{"compound": "RaOs2O6", "space_group": "P-31m", "method": "r²SCAN", "remark": "the magnetic order is undecided", "magnetic moment [μB per atom]": 0.00}
{"compound": "Ti3AsSe2", "space_group": "No. 187", "method": "r2SCAN+rVV10", "remark": "the magnetic order is undecided", "magnetic moment [μB per atom]": 0.09}
{"compound": "SnPtV6", "space_group": "No. 200", "method": "r²SCAN", "magnetic moment [μB per atom]": 0.00}
{"compound": "Ga2Ir", "space_group": "No. 63", "method": "r2SCAN+rVV10", "magnetic moment [μB per atom]": 0.00}
{"compound": "Hf4Co2In3Ga2", "space_group": "P2/m", "method": "r²SCAN", "magnetic moment [μB per atom]": 0.00}
{"compound": "AlEuF5", "space_group": "No. 71", "method": "r²SCAN", "magnetic moment [μB per atom]": 1.00}
{"compound": "CuSiF6", "space_group": "P-31c", "system": "on the lattice of CuGeF6", "method": "r²SCAN", "magnetic moment [μB per atom]": 0.12}
{"compound": "rock-salt MnO", "space_group": "Fm-3m", "method": "MS2", "remark": "in its own antiferromagnetic order", "magnetic moment [μB per atom]": 0.00}
{"compound": "Pt7Co5", "space_group": "No. 8", "method": "r²SCAN", "magnetic moment [μB per atom]": 1.05}
{"compound": "AgNi3Co2", "space_group": "No. 123", "method": "r²SCAN", "magnetic moment [μB per atom]": 0.99}
{"compound": "SnTl2S2", "space_group": "No. 164", "method": "GGA-PBEsol", "magnetic moment [μB per atom]": 0.00}
{"compound": "Pt3MnLa2Si4", "space_group": "No. 115", "method": "r²SCAN", "magnetic moment [μB per atom]": 0.00}
{"compound": "MnNiO2F2", "space_group": "No. 13", "method": "r2SCAN+U", "magnetic moment [μB per atom]": 0.00}
{"compound": "RuCoNi2", "space_group": "R-3m", "system": "(10-10) surface, 5.9 Å film", "method": "HSE06", "magnetic moment [μB per atom]": 1.29}
{"compound": "A15 IrCr3", "method": "rev-vdW-DF2", "remark": "in its own antiferromagnetic order", "magnetic moment [μB per atom]": 0.00}
{"compound": "Zr7B3", "space_group": "P21/m", "method": "r²SCAN", "magnetic moment [μB per atom]": 0.00}
{"compound": "Be2Al3As3Te2", "space_group": "Imm2", "method": "GGA-PBEsol", "magnetic moment [μB per atom]": 0.00}
{"compound": "CuAgF6", "space_group": "No. 148", "method": "r²SCAN", "magnetic moment [μB per atom]": 0.00}
{"compound": "Co4HfSc", "space_group": "No. 216", "method": "r²SCAN", "magnetic moment [μB per atom]": 0.69}
{"compound": "Y2Mn3FeSi4", "space_group": "P-4m2", "method": "r²SCAN", "magnetic moment [μB per atom]": 0.51}
{"compound": "NiCo4Hf", "space_group": "No. 216", "method": "r²SCAN", "magnetic moment [μB per atom]": 1.10}
{"compound": "MoZnF6", "space_group": "No. 123", "system": "P4/mmm configuration, 67% heteroatomic pairs", "method": "TASK", "magnetic moment [μB per atom]": 0.25}
{"compound": "CoAg6F12", "space_group": "No. 148", "method": "r²SCAN", "magnetic moment [μB per atom]": 0.16}
{"compound": "VSeBr", "space_group": "No. 11", "method": "mTASK", "magnetic moment [μB per atom]": 0.67}
{"compound": "BeCdSn2Sb4", "space_group": "I-42m", "method": "r2SCAN+rVV10", "magnetic moment [μB per atom]": 0.00}
{"compound": "HgRb2Se2", "space_group": "No. 12", "method": "r2SCAN+rVV10", "magnetic moment [μB per atom]": 0.00}
{"compound": "Sr2Ag(BO3)2", "space_group": "C2/m", "method": "r²SCAN", "magnetic moment [μB per atom]": 0.00}
{"compound": "Ga3Co7", "space_group": "No. 12", "method": "r²SCAN", "magnetic moment [μB per atom]": 1.08}
{"compound": "PdCo3(0001)", "space_group": "No. 194", "system": "8.2 Å thin film", "method": "GGA-PBEsol", "magnetic moment [μB per atom]": 1.41}
{"compound": "GaNiTi", "space_group": "No. 189", "method": "r²SCAN", "remark": "the magnetic order is undecided", "magnetic moment [μB per atom]": 0.12}
{"compound": "Cr3ScAs3", "space_group": "No. 194", "method": "r2SCAN+rVV10", "remark": "the magnetic order is undecided", "magnetic moment [μB per atom]": 0.50}
{"compound": "Ag2OF", "space_group": "Cmcm", "method": "r²SCAN", "magnetic moment [μB per atom]": 0.00}